* sodium thallium plutonium bromide Na2TlPuBr8 (No. 10): r2SCAN+rVV10 nearest-neighbour Tl–Br distance 2.67 Å, nearest-neighbour Pu–Br distance 2.80 Å, nearest-neighbour Na–Br distance 2.86 Å
* GeP2 (Pbam), interstitial H: r2SCAN+rVV10 with HSE06 band edges (remark: further charges may be stable) zero-phonon energy for hole capture at a centre of charge -1 1.13 eV, lattice relaxation energy for hole capture by the -1 charge state 0.61 eV, emission maximum assuming radiative hole capture by a center of charge -1 0.51 eV, luminescence band width at 300 K for capture of a hole by the defect with charge -1 0.44 eV
* wurtzite AlN (P63mc), Ti on Al's site next to Zr on Al's site: HSE06 hybrid DFT (remark: another spin is within 0.1 eV) net magnetic moment of the defect with charge -1 1 Bohr magnetons
* AcNaSiSe4 (No. 11): r2SCAN+rVV10 electric field gradient Vzz at Si -1.03 ×10²¹ V/m², asymmetry parameter η of the Si EFG tensor 0.76
* ordered SrAuSb0.5P0.5 (No. 187): r2SCAN+rVV10 reflectivity for light of wavelength 450 nm 45 %, reflectivity for light of wavelength 550 nm 48 %, reflectivity for light of wavelength 633 nm 45 %, reflectivity for light of wavelength 650 nm 45 %
* MoAmO4Br (No. 2): r2SCAN meta-GGA ⟨q_Bader⟩(Am) 2.18 e, ⟨q_Bader⟩(Mo) 2.75 e, ⟨q_Bader⟩(O) -1.07 e, ⟨q_Bader⟩(Br) -0.67 e
* ordered Mg0.5Zn0.5Se0.5S0.5 (No. 160), Va_Se: r2SCAN with HSE06 band edges unpaired electron count at charge +2 0.00, unpaired electron count at charge 0 0.00, unpaired electron count at charge -1 1, unpaired electron count at charge -2 0.00
* silver zinc fluoride Ag5ZnF8 (No. 82): r2SCAN meta-GGA saturation magnetisation μ_0M_s 0.064 T
* cesium potassium plutonium fluoride CsK2PuF6 (No. 146): r2SCAN shifted to the HSE06 gap direct optical absorption onset E_onset at 1 μm⁻¹ 5.67 eV, calculated onset energy in excess of the band gap Eg 2.14 eV, direct optical absorption onset E_onset at 10 μm⁻¹ 6.40 eV, direct absorption coefficient at 589 nm 0.00 per μm, maximum theoretical PV efficiency for a 0.5-micrometer-thick absorber (direct absorption only) 0.1 %
* Cu4FeSe4 (I-42m): r2SCAN meta-GGA plasma energy ħω_p 2.84 eV, Fermi-surface rms average of vF 4.48 ×10⁵ m/s, product of electrical resistivity ρ and carrier mean free path λ 30.4 ×10⁻¹⁶ Ω m², lowest Drude plasma frequency 2.75 eV, largest principal value of ωp 2.89 eV, best-axis ρλ 29.4 ×10⁻¹⁶ Ω m²
* Ca-Pd-Sn compound CaPdSn2 (No. 63): the Boltzmann equation for a metal (on r2SCAN's electron-phonon coupling, with PBEsol's spin-orbit correction) conduction-electron mean free path at 300 K calculated with r2SCAN plus any correction for spin-orbit interaction 9.4 nm, phonon-limited electrical resistivity at 300 K (r2SCAN, including any spin-orbit correction) 20.85 μΩ cm, ρ(300 K) for 8 nm × 8 nm wire (r2SCAN, SOC-corrected where applicable) 31.1 μΩ cm, Drude transport lifetime τtr at T = 300 K 10.9 fs, r2SCAN electrical resistivity anisotropy ratio (max/min, including any SOC correction) 1.24, phonon-limited resistivity at 300 K along the most conductive direction (r2SCAN, with any spin-orbit correction) 18.51 μΩ cm
* ZnKAsCl6 (No. 149): r2SCAN+rVV10 calculated electronic band gap 3.73 eV
* LaYIn6 (P-6m2): r2SCAN meta-GGA plasma energy ħω_p 3.86 eV, Fermi-surface rms average of vF 6.66 ×10⁵ m/s, product of electrical resistivity ρ and carrier mean free path λ 22.9 ×10⁻¹⁶ Ω m², lowest Drude plasma frequency 3.39 eV, largest principal value of ωp 4.67 eV, best-axis ρλ 16.1 ×10⁻¹⁶ Ω m²
* tungsten vanadium chromium nitride W3VCrN5 (No. 160), cell parameters taken from Nb3VCrN5: r2SCAN meta-GGA calculated electronic band gap 0.00 eV
* Co4Si3O12 (I-42d): HSE06 hybrid DFT calculated min. direct gap 3.90 eV
* calcium tin sulfide Ca3Sn2S7 (No. 173), evaluated at temperature T = 600 K: r2SCAN+rVV10 50% quantile of the κL-weighted phonon frequency distribution for a 100 nm grain size 43 cm⁻¹, 90% quantile of the κL-weighted phonon frequency distribution for a 100 nm grain size 102 cm⁻¹